r2SCAN gives tetragonal RaHg4 (I4/mmm) a bulk resistivity times mean free path along the axis where the product is largest of 24.3 ×10⁻¹⁶ Ω m².

r2SCAN predicts that rhombohedral Co3In4 (R-3m) has a bulk resistivity times mean free path along the axis where the product is largest of 37.3 ×10⁻¹⁶ Ω m².

r2SCAN gives monoclinic Y3Ir2Ge4 (C2/m) a bulk resistivity times mean free path along the axis where the product is largest of 58.4 ×10⁻¹⁶ Ω m².

r2SCAN predicts that Sr6PdAu2N (P21/c) has a bulk resistivity times mean free path along the axis where the product is largest of 50.7 ×10⁻¹⁶ Ω m².

r2SCAN gives orthorhombic ScAl (Pbam) a bulk resistivity times mean free path along the axis where the product is largest of 21.9 ×10⁻¹⁶ Ω m².

r2SCAN predicts that tetragonal YAu2Sb (I4/mmm) has a bulk resistivity times mean free path along the axis where the product is largest of 15.2 ×10⁻¹⁶ Ω m².

r2SCAN gives orthorhombic SrTaO3 (Imma) a bulk resistivity times mean free path along the axis where the product is largest of 14.7 ×10⁻¹⁶ Ω m².

r2SCAN predicts that tetragonal LaPd2SbAs (P4/nmm) has a bulk resistivity times mean free path along the axis where the product is largest of 57.1 ×10⁻¹⁶ Ω m².

r2SCAN gives monoclinic La2Ni3Si2 (C2/m) a bulk resistivity times mean free path along the axis where the product is largest of 25.0 ×10⁻¹⁶ Ω m².

r2SCAN gives trigonal V8Ge2C3N3 (P-3m1) a bulk resistivity times mean free path along the axis where the product is largest of 42.1 ×10⁻¹⁶ Ω m².

r2SCAN predicts that tetragonal Sr2MgRh4Sb3 (P-4m2) has a bulk resistivity times mean free path along the axis where the product is largest of 25.7 ×10⁻¹⁶ Ω m².

r2SCAN predicts that orthorhombic CrMnP (Pnma) has a bulk resistivity times mean free path along the axis where the product is largest of 84.5 ×10⁻¹⁶ Ω m².

r2SCAN predicts that monoclinic Y2CoNi (P21/m) has a bulk resistivity times mean free path along the axis where the product is largest of 35.0 ×10⁻¹⁶ Ω m².

r2SCAN predicts that tetragonal Fe2Ni9Ir (P4/mmm) has a bulk resistivity times mean free path along the axis where the product is largest of 10.9 ×10⁻¹⁶ Ω m² and a current spin polarization of 67 %.

r2SCAN gives tetragonal Th2RuPt3Si4 (P-4m2) a bulk resistivity times mean free path along the axis where the product is largest of 49.5 ×10⁻¹⁶ Ω m².

r2SCAN gives orthorhombic Fe3Co5 (Cmmm) a bulk resistivity times mean free path along the axis where the product is largest of 8.15 ×10⁻¹⁶ Ω m² and a current spin polarization of 65 %.

r2SCAN gives tetragonal Ti4SiP (P4/mcc) a bulk resistivity times mean free path along the axis where the product is largest of 32.7 ×10⁻¹⁶ Ω m².

r2SCAN predicts that tetragonal Ca9In4N (I4/m) has a bulk resistivity times mean free path along the axis where the product is largest of 30.1 ×10⁻¹⁶ Ω m².

r2SCAN gives monoclinic Cu6AuZn2 (C2/m) a bulk resistivity times mean free path along the axis where the product is largest of 8.46 ×10⁻¹⁶ Ω m².

r2SCAN predicts that tetragonal TiIr4Al3 (I4/mmm) has a bulk resistivity times mean free path along the axis where the product is largest of 44.9 ×10⁻¹⁶ Ω m².

r2SCAN gives Fe3Ni13 (Amm2) a bulk resistivity times mean free path along the axis where the product is largest of 10.9 ×10⁻¹⁶ Ω m² and a current spin polarization of 84 %.

r2SCAN gives orthorhombic Gd3Ru (Pnma) a bulk resistivity times mean free path along the axis where the product is largest of 31.3 ×10⁻¹⁶ Ω m² and a current spin polarization of -6 %.

r2SCAN predicts that ScHf2Al3 (Imma) has a bulk resistivity times mean free path along the axis where the product is largest of 16.7 ×10⁻¹⁶ Ω m² and a current spin polarization of 20 %.

r2SCAN predicts that tetragonal CoZnAs (P4/nmm) has a bulk resistivity times mean free path along the axis where the product is largest of 83.3 ×10⁻¹⁶ Ω m².